Calculated properties

[r2SCAN meta-GGA] holmium oxysulfide (Ho₂O₂S) in P3̄m1: linear strain along a (%) per 1% increase in volume = 0.32, per cent change in c-axis length for a unit-cell volume change of 1 per cent = 0.36
[r2SCAN meta-GGA] Na₂InNbO₄ in I4̄2m: mean atomic volume = 16.4 Å³ per atom
[TM] YGaI₂Cl₂ in P1̄: calculated minimum direct band gap = 1.764 eV
[r2SCAN meta-GGA] Na4CdTeO6 in C2: hole effective mass along the b axis = 9.3 m_e, hole effective mass at 2° from [101] = 9.5 m_e, hole effective mass at 2° from [101̄] = 13 m_e